MnP-type PdSi (Pnma) / r2SCAN meta-GGA / mean linear thermal expansion (100 K) 5.7 ppm/K / mean linear thermal expansion (200 K) 8.9 ppm/K / mean linear thermal expansion (300 K) 10.0 ppm/K / mean linear thermal expansion (400 K) 10.4 ppm/K / mean linear thermal expansion (500 K) 10.6 ppm/K / mean linear thermal expansion (700 K) 10.8 ppm/K; vs experiment: linear thermal expansion coefficient = 16 10⁻⁶/K
ordered Zr0.5Ti0.5N (P4/mmm) / r2SCAN meta-GGA / mean linear thermal expansion (1000 K) 10.1 ppm/K / mean linear thermal expansion (1300 K) 10.3 ppm/K
Bi2Ca4O9 (P-3c1) / r2SCAN meta-GGA / mean linear thermal expansion (1000 K) 10.3 ppm/K / mean linear thermal expansion (1300 K) 10.4 ppm/K